Calculated properties

Within r2SCAN, Ag4HgSi2S7 (Cc) is found to have a total magnetic moment of 0.00 μB/formula unit.
LaInBr4 (P2/c) was studied in optB86b-vdW, where its total magnetic moment equals 0.00 μB/formula unit.
ErBi2O4Cl (P4/mmm) was studied in HSE06 (remark: other calculations of this phase find no net moment), where its total magnetic moment equals 3.00 μB/formula unit.
CaPd5C3 (P3) was studied in r2SCAN, where its total magnetic moment equals 0.00 μB/formula unit.
Within r2SCAN, Li3MgPd2H12 (P-4m2) is found to have a total magnetic moment of 0.00 μB/formula unit.
Within HSE06, KAlSb4 (Pnma) is found to have a total magnetic moment of 0.00 μB/formula unit.
VNbSe2S2 (P3m1) was studied in LDA (remark: another spin order may be lower), where its total magnetic moment equals 0.68 μB/formula unit.
VRuCoAg (Pmmm) was studied in AM05 (remark: another spin order may be lower), where its total magnetic moment equals 0.80 μB/formula unit.
Within r2SCAN, Fe7Pt4Ga (Pmmm) is found to have a total magnetic moment of 22.10 μB/formula unit.
Within PBEsol, TlHg2O3 (Pmmn) is found to have a total magnetic moment of 0.00 μB/formula unit.
Rb2HgGe (Cmcm) was studied in r2SCAN, where its total magnetic moment equals 0.00 μB/formula unit.
Within r2SCAN, CaLa2Sn (P4/mmm) is found to have a total magnetic moment of 0.00 μB/formula unit.
tristrontium aluminate (R-3c) was studied in r2SCAN+rVV10, where its total magnetic moment equals 0.00 μB/formula unit.
Within r2SCAN+D4, chalcopyrite silver aluminium sulfide is found to have a total magnetic moment of 0.00 μB/formula unit.
Within r2SCAN+rVV10, Ni2P2Se3S3 (P1) is found to have a total magnetic moment of 0.00 μB/formula unit.
Within r2SCAN, VW2MnB4 (Pmm2) is found to have a total magnetic moment of 2.68 μB/formula unit.